Task: estimate the DFT-HSE06 result for Hf4Se5Te5Ti [P3m1].
Answer: near-Fermi-level density of states (DOS, window half-width ≈ 0.4 eV) 0.179 states/eV per atom

Task: estimate the MS2 result for HfN3Zr2 [P-6m2] (same cell size and shape as HfNb2N3).
Answer: near-Fermi-level density of states (DOS, window half-width ≈ 0.4 eV) 0.296 states/eV per atom

Task: estimate the PBEsol+D3(BJ) result for LaAgZnGa2 [F222].
Answer: near-Fermi-level density of states (DOS, window half-width ≈ 0.4 eV) 0.422 states/eV per atom

Task: estimate the DFT-r2SCAN result for Co substituting for Ir in Y3Ir2Pd [Cmmm] (12.5% Co).
Answer: near-Fermi-level density of states (DOS, window half-width ≈ 0.4 eV) 0.447 states/eV per atom, spin polarisation of the electronic states near the Fermi level -0.96 %, total spin moment per cell 1.077 μB and largest local magnetic moment (spin contribution) 1.648 μB

Task: estimate the DFT-HSE06 result for BaCoIrCu [Cm].
Answer: near-Fermi-level density of states (DOS, window half-width ≈ 0.4 eV) 0.413 states/eV per atom, spin polarisation of the electronic states near the Fermi level -14.25 % and largest local magnetic moment (spin contribution) 2.289 μB

Task: estimate the HISS result for the point defect Li_{Cu} in BaCu2Si [R-3m] (1 of 16 replaced).
Answer: near-Fermi-level density of states (DOS, window half-width ≈ 0.4 eV) 0.288 states/eV per atom

Task: estimate the DFT-PBEsol result for Zr4MnFe3 [P4/mmm] (remark: doubtful: the average over energy may be far from the value at the Fermi level itself, and can even change the other way).
Answer: near-Fermi-level density of states (DOS, window half-width ≈ 0.4 eV) 0.768 states/eV per atom

Task: estimate the OFR2 result for gamma-CMo.
Answer: near-Fermi-level density of states (DOS, window half-width ≈ 0.4 eV) 0.228 states/eV per atom

Task: estimate the DFT-PBEsol result for the neutral point defect Sn_{Ti} in C2Sn2TiZr3 [P3m1] (32-atom host supercell).
Answer: near-Fermi-level density of states (DOS, window half-width ≈ 0.4 eV) 0.414 states/eV per atom

Task: estimate the r2SCAN-L result for hexagonal ZrO [P-62m].
Answer: near-Fermi-level density of states (DOS, window half-width ≈ 0.4 eV) 0.067 states/eV per atom

Q: What does DFT-PBEsol give for Ag3LaLuSc [I4/mmm]?
A: The near-Fermi-level density of states (DOS, window half-width ≈ 0.4 eV) is 0.906 states/eV per atom.

Q: What does DFT (LDA) give for HfZrV4 [Cm]?
A: The near-Fermi-level density of states (DOS, window half-width ≈ 0.4 eV) is 1.641 states/eV per atom.

Q: What does rVV10 give for Sc2IrAl [Fm-3m]?
A: The near-Fermi-level density of states (DOS, window half-width ≈ 0.4 eV) is 0.448 states/eV per atom.

Task: estimate the DFT-r2SCAN result for IrPt2 [C2/m].
Answer: near-Fermi-level density of states (DOS, window half-width ≈ 0.4 eV) 1.402 states/eV per atom

Q: What does DFT-r2SCAN give for Au3Mg2Y3Zn [Cm]?
A: The near-Fermi-level density of states (DOS, window half-width ≈ 0.4 eV) is 0.683 states/eV per atom.

Task: estimate the r2SCAN-L result for the point defect Na_{Al} in NiAs-type AlP [P63/mmc] (1 of 24 replaced) (remark: doubtful).
Answer: near-Fermi-level density of states (DOS, window half-width ≈ 0.4 eV) 0.262 states/eV per atom

Q: What does SG4 give for CaLaPt4 [C2/m]?
A: The near-Fermi-level density of states (DOS, window half-width ≈ 0.4 eV) is 0.642 states/eV per atom.

Q: What does DFT-r2SCAN give for the point defect Na_{Hf} in CHf2InTi [P2/m] (1 of 12 replaced)?
A: The near-Fermi-level density of states (DOS, window half-width ≈ 0.4 eV) is 0.578 states/eV per atom.

Q: What does LAK give for Mo5TaTi2 [P42/mmc]?
A: The near-Fermi-level density of states (DOS, window half-width ≈ 0.4 eV) is 1.023 states/eV per atom.

Task: estimate the DFT-r2SCAN result for CoGa4Ge4Ni3 [I-42m] (-1.2% [110] uniaxial strain).
Answer: near-Fermi-level density of states (DOS, window half-width ≈ 0.4 eV) 0.455 states/eV per atom, strain-induced change in total energy 1.173 meV atom⁻¹ and uniaxial stress (tension positive) -2.071 GPa

In experiments on Fe3Pt (ordered fcc, Pm-3m), the ordered moment is 2.7 μB (for Fe).
Task: estimate the TASK result for Fe3Pt [Pm-3n].
Answer: near-Fermi-level density of states (DOS, window half-width ≈ 0.4 eV) 0.482 states/eV per atom, spin polarisation of the electronic states near the Fermi level -48.27 % and largest local magnetic moment (spin contribution) 3.142 μB

Task: estimate the revTPSS result for Ni5Cu4Sn2Sb [P3m1].
Answer: near-Fermi-level density of states (DOS, window half-width ≈ 0.4 eV) 0.562 states/eV per atom

Q: What does r2SCAN+rVV10 give for CoNi6PtSi8 [Pm] ((001) biaxial strain, ε = -2%)?
A: The near-Fermi-level density of states (DOS, window half-width ≈ 0.4 eV) is 0.259 states/eV per atom.

Q: What does DFT-PBEsol give for AlPdSn [F-43m]?
A: The near-Fermi-level density of states (DOS, window half-width ≈ 0.4 eV) is 0.324 states/eV per atom, the ω_max(Γ) of the simulation cell is 235.6 cm⁻¹ and the formation energy referenced to the Fm-3m phases of PdAl2 and PdSn2 is 0.320 meV atom⁻¹.

Q: What does vdW-DF3-opt2 give for the point defect Ir_{Pt} (site 4 of 4) in Pt9Ti2Zn [P4/mmm] (1 of 18 replaced)?
A: The near-Fermi-level density of states (DOS, window half-width ≈ 0.4 eV) is 0.526 states/eV per atom.

Task: estimate the r2SCAN+D3(BJ)-ATM result for Si5Tl6 [R-3c].
Answer: near-Fermi-level density of states (DOS, window half-width ≈ 0.4 eV) 0.235 states/eV per atom

Task: estimate the DFT-PBEsol result for TiVAl2 [P4/mmm].
Answer: near-Fermi-level density of states (DOS, window half-width ≈ 0.4 eV) 0.784 states/eV per atom

Q: What does DFT-PBEsol give for N substituting for Te (12-fold site) in Pd20Te7 [R-3] (1 in 7)?
A: The near-Fermi-level density of states (DOS, window half-width ≈ 0.4 eV) is 0.536 states/eV per atom.

Q: What does r2SCAN+rVV10 give for BaTiRuO6 [P-31m] (at 4.5 GPa)?
A: The near-Fermi-level density of states (DOS, window half-width ≈ 0.4 eV) is 0.696 states/eV per atom.

Task: estimate the r2SCAN+rVV10 result for CoNb2 [I4/mcm].
Answer: near-Fermi-level density of states (DOS, window half-width ≈ 0.4 eV) 0.945 states/eV per atom

Q: What does DFT (LDA) give for F3Pd [P321]?
A: The near-Fermi-level density of states (DOS, window half-width ≈ 0.4 eV) is 0.554 states/eV per atom.

Task: estimate the AM05 result for the point defect Ti_{Hf} in CaHfIr [P4/nmm] (1 of 8 replaced).
Answer: near-Fermi-level density of states (DOS, window half-width ≈ 0.4 eV) 0.901 states/eV per atom